Simulation summary

Compound; Symmetry; Functional; Refractive index at 589 nm (at 28° from a); Refractive index at 589 nm (at 59° from c); Refractive index at 589 nm (at 38° from c)
C8H8Cu2Mo4N4O13; P-1, no. 2; r²SCAN+rVV10 shifted to the HSE06 gap; 2.15; 2.32; 2.63